Simulation summary

[r2SCAN + spin-orbit coupling] CsBa2Nb3O10 (space group P4/mmm), holes: thermoelectric power at 900 K and a carrier density of 1e+18 cm⁻³ = 777 μV K⁻¹, thermoelectric power at 900 K and a carrier density of 1e+19 cm⁻³ = 578 μV K⁻¹, thermoelectric power at 900 K and a carrier density of 1e+20 cm⁻³ = 382 μV K⁻¹, thermoelectric power at 900 K and a carrier density of 1e+21 cm⁻³ = 195 μV K⁻¹
[r2SCAN+rVV10 with HSE06 band edges] orthorhombic KAuSe (space group #63), gold on the potassium site: (0/-2) CTL above the VBM = 2.18 eV, (0/-2) CTL below the CBM = 0.56 eV
[r2SCAN meta-GGA] monoclinic Na₂P₂S₆ (space group #11): dE_g/dP = -49.7 meV/GPa, theoretical ∂Eg/∂(ln V) = 0.64 eV, K = 12.8 GPa
[r2SCAN meta-GGA] tetragonal MgFeRh₄Al₂ (space group #123): G = 110 GPa, elastic modulus = 277 GPa, negative ratio of transverse to axial strain = 0.26, calculated density = 8.38 g/cm³, K = 193 GPa, A^U = 0.02